Calculated properties

[r²SCAN+U] MgMn2P2O8 [P-1, #2]: E(VB) − E(VB−1) in the spin channel of the valence-band maximum = 0.20 eV
[r²SCAN+rVV10 shifted to the HSE06 gap] C3H5N9O4 [P21/m, #11]: calculated energy difference ΔE (absorption onset minus band gap) = 0.05 eV, E_onset (direct absorption, α = 10/μm) = 2.90 eV, linear absorption coefficient (direct transitions, 589 nm) = 0.00 per μm, η_max of an ideal 0.5 μm thick solar cell (direct transitions only) = 9.9 %
[r²SCAN shifted to the HSE06 gap] CuLiF6 [C2/c, #15]: calculated energy difference ΔE (absorption onset minus band gap) = 0.23 eV, E_onset (direct absorption, α = 10/μm) = 2.65 eV, linear absorption coefficient (direct transitions, 589 nm) = 0.00 per μm, η_max of an ideal 0.5 μm thick solar cell (direct transitions only) = 12.0 %
[HSE06 + spin-orbit coupling] Sr7H12Br2 [P-6, #174], negative charge carriers (e⁻): Seebeck coefficient at 300 K and a carrier concentration of 1e+18 cm⁻³ = -638 uV/K, Seebeck coefficient at 300 K and a carrier concentration of 1e+19 cm⁻³ = -440 uV/K, Seebeck coefficient at 300 K and a carrier concentration of 1e+20 cm⁻³ = -248 uV/K, Seebeck coefficient at 300 K and a carrier concentration of 1e+21 cm⁻³ = -92 uV/K